tetragonal bismuth chloride oxide, F substituting for O (FO), in the growth limit that most favours this defect by r2SCAN+rVV10 with HSE06 band edges -> formation energy in the +1 charge state with the Fermi level at the valence band maximum -2.53 eV, formation energy in the 0 charge state with the Fermi level at the valence band maximum 1.04 eV, formation energy in the -1 charge state with the Fermi level at the valence band maximum 5.16 eV
ErBi2O4Cl (P4/mmm), Cr on Er's site, in the growth that favours it most by r2SCAN with HSE06 band edges -> formation energy in the +3 charge state with the Fermi level at the valence band maximum -0.74 eV, formation energy in the +2 charge state with the Fermi level at the valence band maximum -0.51 eV, formation energy in the +1 charge state with the Fermi level at the valence band maximum 0.44 eV, formation energy in the 0 charge state with the Fermi level at the valence band maximum 1.58 eV
zinc-blende magnesium telluride, vacancy on the Te sublattice (VTe), in the growth limit that most favours this defect by r2SCAN+rVV10 with HSE06 band edges (remark: further charges may be stable) -> formation energy in the +2 charge state with the Fermi level at the valence band maximum -1.23 eV, formation energy in the +1 charge state with the Fermi level at the valence band maximum 0.47 eV, formation energy in the 0 charge state with the Fermi level at the valence band maximum 2.00 eV, formation energy in the -1 charge state with the Fermi level at the valence band maximum 4.86 eV, formation energy in the -2 charge state with the Fermi level at the valence band maximum 8.32 eV, formation energy in the -3 charge state with the Fermi level at the valence band maximum 12.39 eV
SbAsSe3 (Pnma), Co on As's site, in the growth that favours it most by r2SCAN+rVV10 with HSE06 band edges (remark: further charges may be stable) -> formation energy in the +2 charge state with the Fermi level at the valence band maximum 0.88 eV, formation energy in the 0 charge state with the Fermi level at the valence band maximum 0.44 eV, formation energy in the -1 charge state with the Fermi level at the valence band maximum 1.07 eV, formation energy in the -2 charge state with the Fermi level at the valence band maximum 2.19 eV
trigonal Sc2CF2 (P-3m1, trigonal), interstitial F (F(i)), in the growth limit that most favours this defect by r2SCAN+rVV10 with HSE06 band edges (remark: further charges may be stable) -> formation energy in the +1 charge state with the Fermi level at the valence band maximum 2.44 eV, formation energy in the -1 charge state with the Fermi level at the valence band maximum 2.97 eV
cubic ordered AlSb0.25As0.75 (P-43m, cubic), interstitial Sb (Sb(i)), in the growth limit that most favours this defect by r2SCAN+rVV10 with HSE06 band edges (remark: further charges may be stable) -> formation energy in the +3 charge state with the Fermi level at the valence band maximum 2.66 eV, formation energy in the +2 charge state with the Fermi level at the valence band maximum 2.92 eV, formation energy in the +1 charge state with the Fermi level at the valence band maximum 3.06 eV, formation energy in the 0 charge state with the Fermi level at the valence band maximum 4.19 eV, formation energy in the -1 charge state with the Fermi level at the valence band maximum 5.18 eV, formation energy in the -2 charge state with the Fermi level at the valence band maximum 7.44 eV
orthorhombic BiCuPdSe3 (P212121, orthorhombic), Cu on the Pd site (CuPd), in the growth limit that most favours this defect by r2SCAN with HSE06 band edges (remark: further charges may be stable) -> formation energy in the 0 charge state with the Fermi level at the valence band maximum 0.51 eV, formation energy in the -1 charge state with the Fermi level at the valence band maximum 1.41 eV
orthorhombic RbLiHfS3 (Cmcm, orthorhombic), Co substituting for Hf (CoHf), in the growth limit that most favours this defect by r2SCAN with HSE06 band edges -> formation energy in the +3 charge state with the Fermi level at the valence band maximum 1.11 eV, formation energy in the +2 charge state with the Fermi level at the valence band maximum 1.11 eV, formation energy in the +1 charge state with the Fermi level at the valence band maximum 1.49 eV, formation energy in the 0 charge state with the Fermi level at the valence band maximum 2.08 eV, formation energy in the -1 charge state with the Fermi level at the valence band maximum 2.80 eV, formation energy in the -2 charge state with the Fermi level at the valence band maximum 4.04 eV
monoclinic Ag2Ga2SeS3 (C2, monoclinic), H interstitial defect (H(i)), in the growth limit that most favours this defect by r2SCAN with HSE06 band edges -> formation energy in the +1 charge state with the Fermi level at the valence band maximum 0.37 eV, formation energy in the 0 charge state with the Fermi level at the valence band maximum 2.37 eV, formation energy in the -1 charge state with the Fermi level at the valence band maximum 3.64 eV
tetragonal zinc antimonate (P42/mnm, tetragonal), interstitial O (O(i)), in the growth limit that most favours this defect by r2SCAN with HSE06 band edges -> formation energy in the +2 charge state with the Fermi level at the valence band maximum 2.53 eV, formation energy in the +1 charge state with the Fermi level at the valence band maximum 3.12 eV, formation energy in the 0 charge state with the Fermi level at the valence band maximum 3.75 eV
triclinic In4Sn3O12 (P1, triclinic), interstitial Sn (Sn(i)), in the growth limit that most favours this defect by r2SCAN with HSE06 band edges (remark: further charges may be stable) -> formation energy in the +4 charge state with the Fermi level at the valence band maximum -6.82 eV, formation energy in the +3 charge state with the Fermi level at the valence band maximum -4.21 eV, formation energy in the 0 charge state with the Fermi level at the valence band maximum 3.90 eV
Zn2SnSiN4 (Pmn21), Sn vacancy, in equilibrium with the phases into which the crystal would decompose by r2SCAN with HSE06 band edges -> formation energy in the +4 charge state with the Fermi level at the valence band maximum 4.34 eV, formation energy in the +3 charge state with the Fermi level at the valence band maximum 3.70 eV, formation energy in the +2 charge state with the Fermi level at the valence band maximum 4.44 eV, formation energy in the +1 charge state with the Fermi level at the valence band maximum 5.96 eV, formation energy in the -1 charge state with the Fermi level at the valence band maximum 8.00 eV, formation energy in the -2 charge state with the Fermi level at the valence band maximum 9.67 eV
orthorhombic ZnSnAsP (I212121, orthorhombic), Sb substituting for Sn (SbSn), in the growth limit that most favours this defect by r2SCAN with HSE06 band edges -> formation energy in the +1 charge state with the Fermi level at the valence band maximum 0.36 eV, formation energy in the 0 charge state with the Fermi level at the valence band maximum 1.36 eV, formation energy in the -1 charge state with the Fermi level at the valence band maximum 2.72 eV
moganite (SiO2) (C2/c), As on Si's site, site 8f at 0.17 0.25 0.15, in the growth that favours it most by r2SCAN with HSE06 band edges -> formation energy in the +1 charge state with the Fermi level at the valence band maximum -2.27 eV, formation energy in the 0 charge state with the Fermi level at the valence band maximum 1.96 eV, formation energy in the -1 charge state with the Fermi level at the valence band maximum 6.49 eV
monoclinic Sr2ZnSbP (P21/m, monoclinic), Sr on the Zn site (SrZn), in the growth limit that most favours this defect by r2SCAN+rVV10 with HSE06 band edges -> formation energy in the 0 charge state with the Fermi level at the valence band maximum 1.60 eV
tetragonal AgCuHgGeS4 (I-4, tetragonal), F substituting for S (FS), in the growth limit that most favours this defect by r2SCAN with HSE06 band edges -> formation energy in the +1 charge state with the Fermi level at the valence band maximum 0.14 eV, formation energy in the 0 charge state with the Fermi level at the valence band maximum 1.17 eV, formation energy in the -1 charge state with the Fermi level at the valence band maximum 2.63 eV
monoclinic SrHg2O2Cl2 (P21/c, monoclinic), F substituting for O (FO), 4e (0.33, 0.08, 1.0), μ_i from equilibrium with the host's decomposition phases by r2SCAN with HSE06 band edges -> formation energy in the -1 charge state with the Fermi level at the valence band maximum 3.65 eV
La2TiO5 (Pnma), N on O's site, site 4c at 0.26 0.25 0.38, in the growth that favours it most by r2SCAN with HSE06 band edges -> formation energy in the +3 charge state with the Fermi level at the valence band maximum -3.48 eV, formation energy in the +2 charge state with the Fermi level at the valence band maximum -1.94 eV, formation energy in the 0 charge state with the Fermi level at the valence band maximum 1.73 eV, formation energy in the -1 charge state with the Fermi level at the valence band maximum 3.77 eV
rhombohedral samarium oxyfluoride (R-3m, rhombohedral), interstitial O (O(i)), in the growth limit that most favours this defect by r2SCAN with HSE06 band edges -> formation energy in the +2 charge state with the Fermi level at the valence band maximum 0.57 eV, formation energy in the +1 charge state with the Fermi level at the valence band maximum 1.35 eV, formation energy in the 0 charge state with the Fermi level at the valence band maximum 2.31 eV, formation energy in the -1 charge state with the Fermi level at the valence band maximum 4.70 eV
tetragonal Ag2GaAlSe4 (I-4, tetragonal), vacancy on the Se sublattice (VSe), in the growth limit that most favours this defect by r2SCAN+rVV10 with HSE06 band edges -> formation energy in the +2 charge state with the Fermi level at the valence band maximum 1.17 eV, formation energy in the 0 charge state with the Fermi level at the valence band maximum 1.97 eV, formation energy in the -1 charge state with the Fermi level at the valence band maximum 3.44 eV, formation energy in the -2 charge state with the Fermi level at the valence band maximum 5.38 eV
orthorhombic Cd2ZnSe3 (Imm2, orthorhombic), Se on the Zn site (SeZn), in the growth limit that most favours this defect by r2SCAN+rVV10 with HSE06 band edges (remark: further charges may be stable) -> formation energy in the +2 charge state with the Fermi level at the valence band maximum 0.98 eV, formation energy in the +1 charge state with the Fermi level at the valence band maximum 1.20 eV, formation energy in the 0 charge state with the Fermi level at the valence band maximum 1.70 eV, formation energy in the -1 charge state with the Fermi level at the valence band maximum 3.27 eV, formation energy in the -2 charge state with the Fermi level at the valence band maximum 4.81 eV
rhombohedral KZn4P3 (R-3m, rhombohedral), Ni substituting for Zn (NiZn), 6c site (0, 0, 0.2), most favorable growth conditions for this defect by r2SCAN with HSE06 band edges -> formation energy in the 0 charge state with the Fermi level at the valence band maximum 1.24 eV, formation energy in the -1 charge state with the Fermi level at the valence band maximum 1.31 eV, formation energy in the -2 charge state with the Fermi level at the valence band maximum 2.14 eV
tetragonal Zn2GaPN4 (I-4, tetragonal), Al substituting for Zn (AlZn), lattice site 2a (0 0 0), host decomposition products as atomic reservoirs by r2SCAN with HSE06 band edges -> formation energy in the +1 charge state with the Fermi level at the valence band maximum -1.96 eV, formation energy in the 0 charge state with the Fermi level at the valence band maximum 1.88 eV
orthorhombic CaAl4S7 (Pmn21, orthorhombic), interstitial S (S(i)), in the growth limit that most favours this defect by r2SCAN with HSE06 band edges (remark: further charges may be stable) -> formation energy in the +3 charge state with the Fermi level at the valence band maximum -1.38 eV, formation energy in the +2 charge state with the Fermi level at the valence band maximum -1.39 eV, formation energy in the +1 charge state with the Fermi level at the valence band maximum -0.04 eV, formation energy in the 0 charge state with the Fermi level at the valence band maximum 1.24 eV, formation energy in the -1 charge state with the Fermi level at the valence band maximum 4.26 eV, formation energy in the -2 charge state with the Fermi level at the valence band maximum 6.60 eV
orthorhombic ordered MgSe0.75S0.25 (Pmn21, orthorhombic), Er substituting for Mg (ErMg), 4b lattice site, (x, y, z) = (0.24, 0.67, 0.0), growth limit where this defect forms most easily by r2SCAN+rVV10 with HSE06 band edges (remark: further charges may be stable) -> formation energy in the +1 charge state with the Fermi level at the valence band maximum -1.83 eV, formation energy in the 0 charge state with the Fermi level at the valence band maximum 1.62 eV, formation energy in the -1 charge state with the Fermi level at the valence band maximum 6.06 eV
monoclinic K3VO3S (P21/m, monoclinic), N substituting for O (N(O)), at (0.69, 0.25, 0.52), Wyckoff 2e, for the growth condition that minimizes the defect's E_f by r2SCAN with HSE06 band edges (remark: further charges may be stable) -> formation energy in the 0 charge state with the Fermi level at the valence band maximum 2.53 eV, formation energy in the -1 charge state with the Fermi level at the valence band maximum 4.33 eV
monoclinic arsenic selenide (C2/m, monoclinic), As on the Se site (AsSe), most favourable growth environment for this defect, position 4i, (x, y, z) = (0.27, 0, 0.33) by r2SCAN+rVV10 with HSE06 band edges (remark: further charges may be stable) -> formation energy in the +1 charge state with the Fermi level at the valence band maximum 0.67 eV, formation energy in the 0 charge state with the Fermi level at the valence band maximum 1.05 eV, formation energy in the -1 charge state with the Fermi level at the valence band maximum 1.06 eV
Zn2SiO4-III (Pnma), Al on Zn's site, in the growth that favours it most by r2SCAN with HSE06 band edges (remark: further charges may be stable) -> formation energy in the +1 charge state with the Fermi level at the valence band maximum -2.78 eV, formation energy in the 0 charge state with the Fermi level at the valence band maximum 1.81 eV
tetragonal Sr2ZnN2 (I4/mmm, tetragonal), Eu substituting for Sr (EuSr), in the growth limit that most favours this defect by r2SCAN with HSE06 band edges (remark: further charges may be stable) -> formation energy in the +3 charge state with the Fermi level at the valence band maximum -0.11 eV, formation energy in the +2 charge state with the Fermi level at the valence band maximum -0.65 eV, formation energy in the +1 charge state with the Fermi level at the valence band maximum -0.92 eV, formation energy in the 0 charge state with the Fermi level at the valence band maximum 0.12 eV, formation energy in the -1 charge state with the Fermi level at the valence band maximum 2.11 eV
orthorhombic zinc diselenite (Pbcn, orthorhombic), N substituting for O (NO), 4c site (0, 0.43, 0.25), in equilibrium with the host's decomposition products by r2SCAN with HSE06 band edges -> formation energy in the +3 charge state with the Fermi level at the valence band maximum 1.49 eV, formation energy in the +2 charge state with the Fermi level at the valence band maximum 2.32 eV, formation energy in the 0 charge state with the Fermi level at the valence band maximum 3.90 eV, formation energy in the -1 charge state with the Fermi level at the valence band maximum 5.20 eV
ScAsS3 (Pnma), interstitial H, in the growth that favours it most by r2SCAN+rVV10 with HSE06 band edges -> formation energy in the +1 charge state with the Fermi level at the valence band maximum -0.26 eV, formation energy in the -1 charge state with the Fermi level at the valence band maximum 2.59 eV
SrCuScSe2S (Cmcm), Se vacancy, in the growth that favours it most by r2SCAN with HSE06 band edges (remark: further charges may be stable) -> formation energy in the +2 charge state with the Fermi level at the valence band maximum 0.80 eV, formation energy in the +1 charge state with the Fermi level at the valence band maximum 1.74 eV, formation energy in the 0 charge state with the Fermi level at the valence band maximum 2.76 eV